Simulation summary

With DFT-HSE06, we obtain for Zr4CoPd (space group I422, #97) a density of states within about 0.4 eV of the Fermi level of 0.921 states/eV per atom and a highest zone-centre vibration of the computed cell of 209.1 cm⁻¹.

Calculations on the ScTaRu2 (2 2 1) surface (space group Fm-3m, #225) with r2SCAN+rVV10 yield a work function of 3.88 eV.

With DFT-HSE06, we obtain for Y on Cu's site in YCuOSe (space group P4/nmm) a transition level above valence band (-1/-2) of 2.15 eV and a transition level below conduction band (-1/-2) of 0.28 eV.

With r2SCAN+SOC, we obtain for the Nb3WMo6 (1 0 0) surface (space group P21/m, #11) (15.0 Å film) a work function of 3.57 eV.

With r2SCAN+U, we obtain for CaV(CO3)2 (space group R-3) an energy above hull of 15 meV/atom and a density of 3.19 g/cm³.

With DFT (LDA), we obtain for ordered BeBr1.5I0.5 (space group Cm, #8) a volume of 26.6 Å³/atom.

With PBEsol+DMFT, we obtain for B20 RuGe a largest lasting moment of a d shell in the paramagnet of 0.078 μB and a largest instantaneous moment of a d shell of 1.467 μB.

With r2SCAN shifted to the HSE06 gap, we obtain for Bi2O(SeO4)2 (space group P-1) a refractive index at 589 nm (at 36° from b) of 2.01, a refractive index at 589 nm (at 53° from c) of 2.02 and a refractive index at 589 nm (at 26° from a) of 2.04.